{"formula": "brookite TiO2", "sg": "Pbca", "xc": "r2SCAN meta-GGA", "∂Pa/∂T at constant strain at 300 K [MPa/K]": 4.7, "thermal pressure coefficient along the b axis at 300 K [MPa/K]": 3.6, "thermal pressure coefficient along the c axis at 300 K [MPa/K]": 3.3}
{"formula": "cubic Ti4Ag3LaO12", "sg": "Im-3", "xc": "r2SCAN meta-GGA", "avg. spin mag. moment per Ag (own + induced) [μB]": 0.66}
{"formula": "Pm-3m BaSnO3(100) on R-3m Ba3P2O8(0001)", "xc": "r²SCAN+rVV10 with HSE06 band edges", "ΔEv (BaSnO3 relative to Ba3P2O8) [eV]": 0.227, "ΔEc (BaSnO3 relative to Ba3P2O8) [eV]": -4.25}
{"formula": "monoclinic manganese sulfite (MnSO3)", "sg": "P21/c", "xc": "r²SCAN+U shifted to the HSE06 gap", "threshold energy for direct absorption of 1 per micrometer [eV]": 5.65, "calculated absorption onset relative to the band gap [eV]": 0.05, "threshold energy for direct absorption of 10 per micrometer [eV]": 6.23, "589 nm absorption coefficient due to k-conserving transitions [per μm]": 0.00, "maximum theoretical PV efficiency for a 0.5-micrometer-thick absorber (direct absorption only) [%]": 0.0}
{"formula": "orthorhombic Fe5TaTi6", "sg": "Immm", "xc": "r²SCAN+SOC", "magnetic hardness parameter": 2.12, "BH_max limit [kJ/m³]": 15, "spin magnetization [T]": 0.27}
{"formula": "Mg3Hg3Se5Te", "sg": "P3m1", "xc": "DFT (PBEsol)", "ΔEf [eV atom⁻¹]": -0.67}
{"formula": "triclinic C12H25NO5", "sg": "P1", "xc": "r²SCAN+rVV10 shifted to the HSE06 gap", "threshold energy for direct absorption of 1 per micrometer [eV]": 6.69, "calculated absorption onset relative to the band gap [eV]": 0.18, "threshold energy for direct absorption of 10 per micrometer [eV]": 6.73, "589 nm absorption coefficient due to k-conserving transitions [per μm]": 0.00, "maximum theoretical PV efficiency for a 0.5-micrometer-thick absorber (direct absorption only) [%]": 0.0}
{"formula": "monoclinic Co2GeAs", "sg": "P21/c", "xc": "r2SCAN meta-GGA", "zz component of the Ge electric-field-gradient tensor in its principal axis system [×10²¹ V/m²]": 7.93, "germanium electric field gradient (EFG) asymmetry parameter": 0.93, "Ge NQCC (absolute value) [MHz]": 37.6, "highest-frequency Ge NQR line [MHz]": 5.80, "zz component of the As electric-field-gradient tensor in its principal axis system [×10²¹ V/m²]": -9.16, "arsenic electric field gradient (EFG) asymmetry parameter": 0.66}
{"formula": "RhPd2Ag", "sg": "R-3m", "xc": "r2SCAN meta-GGA", "worst-axis resistivity scaling figure of merit ρ0 × λ [×10⁻¹⁶ Ω m²]": 11.2, "transport spin polarization [%]": 6}
{"formula": "triclinic Co3Cu3Te2O16", "sg": "P1", "xc": "r²SCAN+U shifted to the HSE06 gap", "calculated absorption onset relative to the band gap [eV]": 0.05, "threshold energy for direct absorption of 10 per micrometer [eV]": 1.63, "589 nm absorption coefficient due to k-conserving transitions [per μm]": 23, "maximum theoretical PV efficiency for a 0.5-micrometer-thick absorber (direct absorption only) [%]": 29.6}
{"formula": "hexagonal Al3PtCa2", "sg": "P63/mmc", "xc": "r2SCAN meta-GGA", "plasma energy ħω_p [eV]": 3.50, "RMS Fermi velocity [×10⁵ m/s]": 4.88, "bulk resistivity × electron mean free path [×10⁻¹⁶ Ω m²]": 21.1, "lowest free-carrier plasma energy [eV]": 3.08, "maximum plasma frequency [eV]": 3.69, "ρ × λ (best axis) [×10⁻¹⁶ Ω m²]": 20.6}
{"formula": "tetragonal InAuSc2", "sg": "P4/mmm", "xc": "r2SCAN meta-GGA", "Sc–Au nearest-neighbor distance [Å]": 2.92, "Sc–In nearest-neighbor distance [Å]": 3.10}
{"formula": "triclinic Au5Pd4Hf", "sg": "P-1", "xc": "r2SCAN meta-GGA", "hafnium 5d density of states at the Fermi energy per eV per hafnium atom": 0.61, "palladium 4d density of states at the Fermi energy per eV per palladium atom": 0.21, "gold 5d density of states at the Fermi energy per eV per gold atom": 0.10}
{"formula": "orthorhombic Li2RbF3", "sg": "Immm", "case": "keeping the KLi2F3 lattice", "xc": "HSE06+BSE", "Eb^exc of the direct-exciton ground state [eV]": 1.528, "first bright exciton energy EX [eV]": 8.368, "refractive index at 589 nm including excitonic effects": 1.528}
{"formula": "orthorhombic Sn2BiTe3", "sg": "Immm", "xc": "r²SCAN+rVV10", "worst-axis resistivity scaling figure of merit ρ0 × λ [×10⁻¹⁶ Ω m²]": 31.9}
{"formula": "rhombohedral SnCa3Br8", "sg": "R-3m", "xc": "r²SCAN+rVV10", "Ca–Br nearest-neighbor distance [Å]": 2.90, "Sn–Br nearest-neighbor distance [Å]": 2.97}